Calculated properties

[r²SCAN] monoclinic CsRbGeO2S (space group C2/m): EFG tensor eigenvalue V_zz for Cs = 2.19 ×10²¹ V/m², electric field gradient asymmetry η at the cesium nucleus = 0.80, Cs quadrupolar coupling magnitude = 0.182 MHz, highest Cs NQR frequency = 0.036 MHz, EFG tensor eigenvalue V_zz for Rb = 7.16 ×10²¹ V/m², electric field gradient asymmetry η at the rubidium nucleus = 0.12
[r²SCAN] BaIn2Br6 (space group R3): non-SOC r2SCAN band gap = 2.36 eV
[HSE] MnAl(AsO4)2 (space group P21212): maximum on-site magnetic moment = 3.20 μ_B, J_s = 0.24 T, energy by which FM order is favored over the best competing order = 0.0 meV per magnetic atom
[r²SCAN] cubic Zr2TcRu (space group Fm-3m): DOS at the Fermi level = 0.41 per eV per atom
[rSCAN] trigonal ordered Cs0.5K2.5P (space group P3m1) (remark: doubtful: it includes the strain energy of another functional's geometry): ΔE_f = -0.30 eV atom⁻¹
[r²SCAN with HSE06 band edges] monoclinic BeP2 (space group C2/c), S substitutional on P (S_{P}), crystallographic site 8f, atomic coordinates (0.17, 0.06, 0.92): ZPL for capture of a valence-band hole (initial charge state 0) = 0.95 eV, Franck-Condon shift d_FC for capture of a hole by a center of charge 0 = 0.36 eV, ⟨ħω⟩ (h⁺ capture, initial q = 0) = 30 meV, Huang–Rhys factor (lower bound) for hole capture in the 0 charge state = 11.8, classical NMP hole-capture barrier (initial charge state 0) = 0.25 eV, PL band maximum ħω_max for radiative capture of a VBM hole in charge state 0 = 0.60 eV
[r²SCAN+rVV10] rhombohedral Rb2ZnU3S8 (space group R3m): electron effective mass = 2.80 m_0
[r²SCAN+rVV10] monoclinic PdGeSe3 (space group C2/m): phonon free energy F_ph(50 K) = 29 meV atom⁻¹, phonon free energy F_ph(100 K) = 25 meV atom⁻¹, phonon free energy F_ph(200 K) = 3 meV atom⁻¹, phonon free energy F_ph(298 K) = -29 meV atom⁻¹, phonon free energy F_ph(600 K) = -171 meV atom⁻¹, phonon free energy F_ph(1000 K) = -418 meV atom⁻¹